CSn2N4 [Pm] was studied in DFT-PBE, where its unit-cell volume equals 183.8 Å³ and its number of atoms in the cell equals 14.
Within DFT-PBEsol, ScFeBC [P4/nmm] is found to have a unit-cell volume of 84.45 Å³ and a number of formula units Z of 2.
Dy2Te4SO14 [P-1] was studied in HSE06+D3, where its unit-cell volume (Z = 2) equals 582.1 Å³.
Within PW91, NiRuAl2 [P4/mmm] is found to have a unit-cell volume of 51.94 Å³ and a number of formula units Z of 1.